Simulation summary

crystal  symmetry  functional  remark  result
orthorhombic K₂PdP₂  Cmcm  HSE06 with spin–orbit coupling  -  intrinsic Seebeck coefficient at 900 K 325 μV K⁻¹
cubic MgCd₃O₄  P4̄3m  r²SCAN with spin–orbit coupling  The undoped crystal's own electrons and holes change the coefficient by 10 μV/K or more up to 10¹⁸ per cm³ at 600 K and up to 10¹⁹ at 900 K, and the second set's often at heavier doping and lower temperature too. Those values, of which some even have their sign reversed, hang on the gap, and on giving electrons and holes the same relaxation time. r2SCAN usually makes a gap too narrow. HSE06 gives these bands a gap of 1.83 eV  intrinsic Seebeck coefficient at 600 K -546 μV K⁻¹; intrinsic Seebeck coefficient at 900 K -350 μV K⁻¹
zinc-blende CdS  F-43m  r²SCAN with spin–orbit coupling  -  intrinsic Seebeck coefficient at 900 K -544 μV K⁻¹
PbPdO2  Imma  HSE06 with spin–orbit coupling  -  intrinsic Seebeck coefficient at 600 K 210 μV K⁻¹; intrinsic Seebeck coefficient at 900 K 122 μV K⁻¹
orthorhombic BaZn₂Sb₂  Pnma  r²SCAN with spin–orbit coupling  The undoped crystal's own electrons and holes change the coefficient by 10 μV/K or more up to 10¹⁹ per cm³ at 300 K, up to 10²⁰ at 600 K and up to 10²⁰ at 900 K, and the second set's often at heavier doping and lower temperature too. Those values, of which some even have their sign reversed, hang on the overlap, and on giving electrons and holes the same relaxation time. r2SCAN can close a real gap. HSE06 gives these bands a gap of 0.05 eV  Seebeck coefficient S_c of the undoped material at 300 K 12 μV K⁻¹; Seebeck coefficient S_c of the undoped material at 600 K 25 μV K⁻¹; Seebeck coefficient S_c of the undoped material at 900 K 38 μV K⁻¹
trigonal Na₂PdC₂  P3̄m1  r²SCAN with spin–orbit coupling  The undoped crystal's own electrons and holes change the coefficient by 10 μV/K or more up to 10¹⁹ per cm³ at 900 K, and the second set's often at heavier doping and lower temperature too. Those values hang on the gap, and on giving electrons and holes the same relaxation time. r2SCAN usually makes a gap too narrow. HSE06 gives these bands a gap of 1.49 eV  intrinsic Seebeck coefficient at 600 K -425 μV K⁻¹; intrinsic Seebeck coefficient at 900 K -290 μV K⁻¹
BaPtF  R-3m  HSE06 with spin–orbit coupling  -  Seebeck tensor component S_aa at 600 K without doping -60 μV K⁻¹; Seebeck tensor component S_aa at 900 K without doping -35 μV K⁻¹; Seebeck coefficient S_c of the undoped material at 600 K -659 μV K⁻¹; Seebeck coefficient S_c of the undoped material at 900 K -454 μV K⁻¹
CdSe  P63mc  HSE06 with spin–orbit coupling  -  Seebeck tensor component S_aa at 900 K without doping -612 μV K⁻¹; Seebeck coefficient S_c of the undoped material at 900 K -636 μV K⁻¹